Within r2SCAN with HSE06 band edges, YSi/InAlP₂(001) (remark: this method failed a lab check: a barrier's change between two contacts on one III–V crystal; this method failed a lab check: a barrier's change between two nitrides or other such compounds on Si or Ge) is found to have a hole barrier height of 1.46 eV.
Hf₀.₈Mg₀.₂O₁.₃₁N₀.₃₃ deposited on GaN was studied in r2SCAN with hybrid band edges (remark: a learned potential made the glass), where its valence band offset (barrier for holes from GaN into Hf₀.₈Mg₀.₂O₁.₃₁N₀.₃₃) equals 0.222 eV.
Within r2SCAN with HSE06 band edges, the interface between Au₃Ga and SiO₂ (remark: a learned potential made the glass; doubtful) is found to have a hole barrier height of 4.786 eV.
Within r2SCAN with hybrid band edges, Ge₀.₄Zr₀.₆O₂ deposited on 4H-SiC (remark: a learned potential made the glass) is found to have a valence band offset (barrier for holes from 4H-SiC into Ge0.4Zr0.6O2) of 2.58 eV.